DFT results

Task: estimate the r²SCAN result for Pu2AsS [No. 166].
Answer: ΔE_hull 13 meV per atom, E_coh 4.88 eV per atom, electronic DOS g(E_F) 1.69 per eV per atom, Sommerfeld parameter γ from the bare DOS at E_F 15.92 mJ/(mol K²), mass density 10.21 g/cm3 and formation enthalpy with spin-orbit coupling -1.784 eV per atom

Q: What does r²SCAN give for YFeAl11 [No. 12]?
A: The ΔE_hull is 59 meV per atom, the E_coh is 3.88 eV per atom, the electronic DOS g(E_F) is 0.39 per eV per atom, the Sommerfeld parameter γ from the bare DOS at E_F is 12.0 mJ/(mol K²) and the mass density is 3.44 g/cm3.

Q: What does r²SCAN give for Mg5Ni3 [C2/c]?
A: The ΔE_hull is 94 meV per atom, the E_coh is 2.85 eV per atom, the electronic DOS g(E_F) is 0.42 per eV per atom, the Sommerfeld parameter γ from the bare DOS at E_F is 7.84 mJ/(mol K²) and the mass density is 3.86 g/cm3.

Q: What does PBEsol+DMFT give for the (001) ErTiGe surface [No. 129] (7.6 Å film)?
A: The electronic specific-heat coefficient γ is 7.383 mJ/(mol K²).

Q: What does r2SCAN+rVV10 give for Sr2Pd3Bi3 [No. 71]?
A: The ΔE_hull is 50 meV per atom, the E_coh is 3.77 eV per atom, the electronic DOS g(E_F) is 0.30 per eV per atom, the Sommerfeld parameter γ from the bare DOS at E_F is 5.68 mJ/(mol K²), the mass density is 8.74 g/cm3 and the formation enthalpy with spin-orbit coupling is -0.625 eV per atom.

Q: What does PBEsol+DMFT give for Co4Cu3Al [No. 8]?
A: The electronic specific-heat coefficient γ is 56.344 mJ/(mol K²).

Q: What does r²SCAN give for Cu7Ag [No. 12]?
A: The ΔE_hull is 63 meV per atom, the E_coh is 3.70 eV per atom, the electronic DOS g(E_F) is 0.27 per eV per atom, the Sommerfeld parameter γ from the bare DOS at E_F is 5.12 mJ/(mol K²) and the mass density is 9.39 g/cm3.

Q: What does r²SCAN give for amorphous Fe78B12Zr10 (remark: a learned potential made the glass)?
A: The vibrational entropy at 300 K is 3.36 k_B per atom and the zero-point energy per atom is 42.0 meV per atom.